PdCu2Zn2 (Immm)
functional: r²SCAN
reflectance at 450 nm: 51 %
reflectance at 550 nm: 62 %
reflectance at 633 nm: 74 %
reflectance at 650 nm: 75 %

cubic Sr-Ir compound Sr2Ir (Fm-3m)
functional: r²SCAN
reflectance at 450 nm: 40 %
reflectance at 550 nm: 32 %
reflectance at 633 nm: 49 %
reflectance at 650 nm: 52 %